First-principles data

Compound; Symmetry; System; Theory; Remark; Result; expt.
HfGe; Fm-3m; (0 0 1) surface plane, 10.7 Å film; r²SCAN+SOC; doubtful; WF 4.4 eV; -
Al2S3; I41md; -; r²SCAN-L; -; theoretical band-gap energy 3.5 eV; Al2S3 (α, P61): band gap 4.1 eV (300 K)
SrSnO3; Cmcm; Sb on Sn's site, in the growth that favours it most; r²SCAN with HSE06 band edges; further charges may be stable; "charge-state +1 formation energy (EF at the VB maximum) -2.87 eV; charge-state -1 formation energy (EF at the VB maximum) 5.23 eV"; -
HoLa2Tl3Se6; C2/m; -; r²SCAN+rVV10 shifted to the HSE06 gap; 4f levels left out; "theoretical blueshift of the absorption onset from the bandgap 1.00 eV; photon energy at which the direct absorption coefficient reaches 10 μm⁻¹ 3.48 eV; absorption coefficient at 589 nm from direct transitions 0.00 per μm; limiting efficiency of a 0.5-micrometre-thick solar cell based on the direct absorption spectrum 4.3 %"; -
C4H16In2N2S7Sb2; C2/c; -; r²SCAN+rVV10; -; "N 2p electron count per atom (filled states) 3.1; occupied N 2p band center relative to the valence band maximum -7.91 eV; H 1s electron count per atom (filled states) 0.6; occupied H 1s band center relative to the valence band maximum -5.77 eV; In 5s electron count per atom (filled states) 0.9; occupied In 5s band center relative to the valence band maximum -6.11 eV"; -
RhCoSrO6; P1; -; r²SCAN+U; -; bulk modulus B0 108 GPa; -
Zn3Te2Se; Cc; -; r²SCAN and r²SCAN+rVV10; signs depend on the cell's orientation; "linear electro-optic coefficient r23 -1.78 pm/V; linear electro-optic coefficient r13 -1.74 pm/V; linear electro-optic coefficient r31 0.02 pm/V; linear electro-optic coefficient r53 0.01 pm/V"; -
CuIn5Te8; P-42m; -; r²SCAN+rVV10; -; "highest lattice vibrational frequency 191 cm^-1; average phonon frequency ⟨ω⟩ 108 cm^-1; ΘD from the first moment of the phonon DOS 206 K; largest phonon band gap 9 cm^-1; E_ZPE 20.0 meV/atom; isochoric specific heat capacity (298 K) 0.205 J/g·K"; -
In8CoSc2; P4/mmm; -; r2SCAN; -; "ε2 at 3 eV excluding the intraband (Drude) term 16; ε2 at 5 eV excluding the intraband (Drude) term 8.1"; -
ZnAuSr2; P21/m; -; r2SCAN; -; (ρλ)_max (worst transport axis) 32.6 ×10⁻¹⁶ Ω m²; -
Bi4Pd2Ba3; C2/m; -; r²SCAN+rVV10; -; "Ba 5p electron count per atom (filled states) 6.0; mean energy of the filled barium 5p states measured from the Fermi level -14.01 eV; Pd 4d electron count per atom (filled states) 9.5; mean energy of the filled palladium 4d states measured from the Fermi level -2.85 eV; Bi 6s electron count per atom (filled states) 1.8; mean energy of the filled bismuth 6s states measured from the Fermi level -10.84 eV"; -
SnPu2Na3S6; C2/m; -; r2SCAN; -; total magnetic moment per atom 0.8 Bohr magnetons per atom; -
K2CsI3; P-3m1; -; HSE06; -; E_form -1.7 eV atom⁻¹; -
NiCuZnAl; F-43m; on the lattice of PdCuZnAl; LDA; -; theoretical band-gap energy 0.0 eV; -
sodium hexafluoroscandate (Na3ScF6); P21/c; sulfur incorporated on the fluorine sublattice (S_F), site 4e at 0.25 0.71 0.42, in the growth that favours it most; r²SCAN with HSE06 band edges; further charges may be stable; energy of defect formation with the Fermi level at the gap centre 2.17 eV; -
C13H11ClN2O2; P-1; -; r²SCAN+rVV10; -; "N 2p electron count per atom (filled states) 3.7; occupied N 2p band center relative to the valence band maximum -6.10 eV; Cl 3p electron count per atom (filled states) 5.1; occupied Cl 3p band center relative to the valence band maximum -3.11 eV"; -
Mg2CaAsP; P3m1; 1 + 1 superlattice; PBEsol; -; volume per atom 22 Å^3/atom; -
Ta4Sr5O15; P-3m1; p-type transport; r²SCAN + SOC; -; "maximum PF/τ at 300 K 4.1 ×10¹⁰ W/(m K² s); maximum PF/τ at 600 K 13 ×10¹⁰ W/(m K² s); maximum PF/τ at 900 K 21 ×10¹⁰ W/(m K² s)"; -
IrCuO2; P-1; -; r2SCAN; -; "crystal density 10.73 g/cm^3; energy relative to competing phases 123 meV/atom; E_coh 4.79 eV atom⁻¹; Fermi-level density of states 0.44 per eV per atom"; -
Tl3Fe2Br8; P1; -; r²SCAN+U+rVV10; -; largest sphere-integrated spin magnetic moment 3.87 Bohr magnetons; -
NiLa2N; Cmcm; -; r2SCAN; -; "modulus of elasticity in shear 36.2 GPa; Young's modulus E 94.5 GPa; ν 0.31; crystal density 7.11 g/cm^3; hydrostatic bulk modulus 81.7 GPa; elastic anisotropy (universal index) 0.07"; -
RhSn3F3; R-3c; -; r²SCAN+rVV10, calibrated; -; ¹¹⁹Sn isomer shift 2.64 mm/s; -
CaTi2O5; C2; holes; r²SCAN + SOC; The holes are so heavy that they may hop rather than move in bands, which the calculation assumes; "Seebeck coefficient at 300 K and a carrier concentration of 1e+18 cm⁻³ 707 μV/K; Seebeck coefficient at 300 K and a carrier concentration of 1e+19 cm⁻³ 509 μV/K; Seebeck coefficient at 300 K and a carrier concentration of 1e+20 cm⁻³ 310 μV/K; Seebeck coefficient at 300 K and a carrier concentration of 1e+21 cm⁻³ 105 μV/K"; -
GaRh4Sr2Sb3; P-4m2; -; r2SCAN; -; "11 component of the elastic stiffness tensor in Voigt notation 140 GPa; 12 component of the elastic stiffness tensor in Voigt notation 67.2 GPa; 13 component of the elastic stiffness tensor in Voigt notation 99.8 GPa; 33 component of the elastic stiffness tensor in Voigt notation 143 GPa; 44 component of the elastic stiffness tensor in Voigt notation 43.3 GPa; 66 component of the elastic stiffness tensor in Voigt notation 18.6 GPa"; -